PET-MAD-S 1.6 (machine-learned potential) predicts that Hg3 Te5 Zn2 (Imm2) has an incompressibility of 43 GPa.
r2SCAN+rVV10 with HSE06 band edges predicts that an arsenic vacancy (VAs) in As1 In4 P3 (P4̄3m) (remark: further charges may be stable) has an E(1-/1+) - E_VBM of 0.78 eV and an E_CBM - E(1-/1+) of 0.37 eV.
DFT-PBEsol gives substitutional germanium on the indium site (GeIn) (14-fold site) in Ca4 In3 Mg1 (R3̄m) (1 in 12) an energy of substitution of -0.1 eV.
DFT-HSE06 predicts that Cl2 Pt1 Se2 (C2/m) has a theoretical lowest direct bandgap of 1.72 eV, a theoretical Eg (with SOC) of 1.54 eV and a theoretical SOC-corrected minimum direct gap of 1.70 eV.
DFT-r2SCAN gives the (100) surface of Cu2HgSiS4 (I-4) a specific surface energy of 0.5 J/m².
DFT-HSE06 gives GaN(0001) contacted by Pt(001), with hydrogen in an interstitial site at the interface (1.42×10¹⁴ per cm²) (remark: a lone dopant may differ; an idealized interface; the same calculation in r2SCAN failed its lab check on Si and Ge) an energy of the interstitial configuration in the interior of the GaN layer, measured from the primary interface site of 2.47 eV, a relative energy of the interface interstitial (main interface site as zero) of 0.00 eV and a relative energy of an interstitial in bulk platinum (main interface site as zero) of 0.68 eV.
r2SCAN+SOC predicts that Sr2AgF8 (Immm) has a magnetocrystalline anisotropy constant of 0.022 MJ/m³ and a magnetocrystalline anisotropy energy of 0.0097 meV per magnetic atom.
DFT-r2SCAN predicts that Ca1 Rh6 Si1 Sn3 (P6̄m2) has an imaginary part of the interband dielectric function at 0.5 eV of 58, an imaginary part of the interband dielectric function at 0.75 eV of 45, an imaginary part of the interband dielectric function at 1 eV of 33, an imaginary part of the interband dielectric function at 1.25 eV of 30, an imaginary part of the interband dielectric function at 1.5 eV of 24 and an imaginary part of the interband dielectric function at 2 eV of 18.